First-principles data

V7Ir (space group I4/mmm) by DFT-r2SCAN -> theoretical band gap 0.00 eV
MnIr2Pt (space group P4/mmm) by DFT-r2SCAN -> states at the Fermi level 0.68 per eV per atom
orthorhombic silicon diselenide by rev-vdW-DF2 -> lowest optical phonon at the zone centre (negative if imaginary) 54.09 cm⁻¹
CuSO4 (space group P21/m) by r²SCAN+rVV10 -> vibrational free energy (50 K) 88 meV/atom, vibrational free energy (100 K) 86 meV/atom, vibrational free energy (200 K) 76 meV/atom, vibrational free energy (298 K) 60 meV/atom, vibrational free energy (600 K) -22 meV/atom, vibrational free energy (1000 K) -183 meV/atom